Calculated properties

Zn$_{3}$AuMg$_{2}$ (space group Fmmm) | r2SCAN | computed band-gap energy (incl. SOC) 0.00 eV
YZr2As3 (space group Immm) | r2SCAN | shear modulus 65.0 GPa | Young's modulus 163 GPa | Poisson ratio (ν) 0.25 | volumetric mass density 6.37 g/cm3 | hydrostatic bulk modulus 110 GPa | universal anisotropic index 1.3